Computed values

pyrochlore Y2Mn2O7 | r²SCAN+U | gap slope with pressure 27.3 meV/GPa | theoretical gap slope with log volume -5.61 eV | theoretical least direct gap slope with log volume -6.22 eV | log moment slope with log volume 0.63 | hydrostatic bulk modulus 205 GPa